First-principles data

Task: estimate the r2SCAN+rVV10 result for TlSrO₂Br [P2₁/m].
Answer: electrons per atom (filled shells, Tl 6s) 0.9, band centre from the valence band top (filled shells, Tl 6s) -4.87 eV, electrons per atom (filled shells, Tl 6p) 0.7, band centre from the valence band top (filled shells, Tl 6p) -2.32 eV, electrons per atom (filled shells, Br 4p) 5.6 and band centre from the valence band top (filled shells, Br 4p) -1.53 eV

Task: estimate the M06-SX result for Be2CdZn2S5 [R3m] (+3% biaxial strain in the (11-20) plane, other dimensions held).
Answer: computed smallest direct gap 3.044 eV

Q: What does HSE06 hybrid DFT give for an O vacancy in C₃H₃InO₆ [P6₃] (on the 6c site with fractional coordinates (0.15, 0.54, 0.93))?
A: The transition level above valence band (+2/0) is 2.51 eV and the transition level below conduction band (+2/0) is 4.29 eV.

Q: What does r2SCAN meta-GGA give for MgZnZr2P4O16 [C2/m]?
A: The mean distance from the Zr site to its 6 nearest neighbours is 2.102 Å.

Task: estimate the MACE-MPA-0 (machine-learned potential) result for Ba₂CuIrGe₆ [Amm2].
Answer: bulk modulus 62 GPa

Q: What does DFT (PBEsol) give for ordered BeSiP₁.₅As₀.₅ [C2]?
A: The electron effective mass is 0.32 m_e.

Q: What does r2SCAN+rVV10 give for NaInCl3 [R3]?
A: The largest acousto-optic figure of merit for longitudinal sound is 21.70 10⁻¹⁵ s³/kg, the largest Brillouin figure n⁷p²/ρv is 378.2 10⁻⁹ m² s/kg, the change of the mean refractive index with pressure is 25.35 10⁻³ per GPa and the largest stress-optic coefficient is 33.15 per TPa.

Task: estimate the PET-OMat-S (machine-learned potential) result for Y5CuIn4 [P4/mmm].
Answer: shear modulus (Hill average) 29.23 GPa, Young's modulus (Hill average) 75.07 GPa, elastic constant C11 87.80 GPa, elastic constant C12 36.58 GPa, elastic constant C13 49.30 GPa and elastic constant C33 75.97 GPa

Q: What does HSE06 hybrid DFT give for a native vanadium interstitial in Zn₄V₂O₉ [P2₁] (remark: further charges may be stable)?
A: The transition level above valence band (+4/+3) is 1.40 eV, the transition level below conduction band (+4/+3) is 2.59 eV, the transition level above valence band (+3/+1) is 2.12 eV and the transition level below conduction band (+3/+1) is 1.87 eV.

Q: What does r2SCAN meta-GGA give for Ag6AuIn2 [C2/m]?
A: The interband ε2 (0.5 eV) is 116, the interband ε2 (0.75 eV) is 39, the interband ε2 (1 eV) is 20, the interband ε2 (1.25 eV) is 13, the interband ε2 (1.5 eV) is 10 and the interband ε2 (2 eV) is 10.

Q: What does GW (G₀W₀@HSE06) give for Ga₂AlSb₂As [Imm2]?
A: The computed band gap is 1.51 eV.

Task: estimate the r2SCAN meta-GGA result for SrCa₂WO₆ [R3].
Answer: energy above hull 81 meV/atom, cohesive energy 6.08 eV/atom, density 5.23 g/cm³ and formation energy with spin-orbit coupling -2.976 eV/atom